{"formula": "HgCd2Te2S", "sg": "Cmc21", "xc": "r²SCAN+rVV10", "cell volume [Å³]": 749.0, "number of atoms in the cell": 24}
{"formula": "CoAsTe", "sg": "Pbca", "xc": "DFT (r2SCAN)", "cell volume [Å³]": 436.6, "number of formula units Z": 8, "volume per atom [Å³]": 18.19}
{"formula": "Ge₂As₂STe₄", "sg": "Cm", "xc": "DFT-LDA", "cell volume (18 atoms) [Å³]": 470.8}
{"formula": "WTa₂", "sg": "I4/mmm", "xc": "DFT (r2SCAN)", "cell volume (6 atoms) [Å³]": 103.4}
{"formula": "Ca₄LiB₃N₆", "sg": "Im3̄m", "xc": "DFT (r2SCAN)", "cell volume (28 atoms) [Å³]": 355.6}
{"formula": "wurtzite cadmium telluride", "xc": "AM05", "cell volume (4 atoms) [Å³]": 138.7}
{"formula": "Al2MoC2", "sg": "P-6m2", "xc": "BEEF-vdW", "cell volume (10 atoms) [Å³]": 118.5}
{"formula": "W₇Ti", "sg": "R3̄m", "xc": "DFT (r2SCAN)", "cell volume (hexagonal axes, 48 atoms) [Å³]": 760.3}